PtV<sub>7</sub> (I4/mmm, tetragonal) | r2SCAN meta-GGA | stiffness matrix element C<sub>11</sub> 309 GPa | stiffness matrix element C<sub>12</sub> 192 GPa | stiffness matrix element C<sub>13</sub> 149 GPa | stiffness matrix element C<sub>33</sub> 359 GPa | stiffness matrix element C<sub>44</sub> 68.2 GPa | stiffness matrix element C<sub>66</sub> 112 GPa
Pd<sub>4</sub>CaAs<sub>2</sub> (Cmmm, orthorhombic) | r2SCAN meta-GGA | R(450 nm) 44 % | R(550 nm) 49 % | R(633 nm) 54 % | R(650 nm) 54 %
magnesium tin nitride (MgSnN<sub>2</sub>) (I-42d, tetragonal) | r²SCAN with spin–orbit coupling | σ<sub>aa</sub>/τ at zero doping and T = 900 K 0.0011 ×10¹⁸ per Ω m s | c-axis electrical conductivity per relaxation time σ/τ of the undoped material at 900 K 0.0012 ×10¹⁸ per Ω m s
GaZnMg<sub>6</sub>Ba<sub>2</sub> (R-3m, rhombohedral) | r2SCAN meta-GGA | Mg quadrupolar coupling constant C<sub>Q</sub> (absolute value) 7.99 MHz | highest nuclear quadrupole resonance frequency of magnesium 2.36 MHz | electric field gradient V<sub>zz</sub> at Zn 0.19 ×10²¹ V/m² | Zn quadrupolar asymmetry parameter η<sub>Q</sub> 0.00 | Zn quadrupolar coupling constant C<sub>Q</sub> (absolute value) 0.573 MHz | highest nuclear quadrupole resonance frequency of zinc 0.172 MHz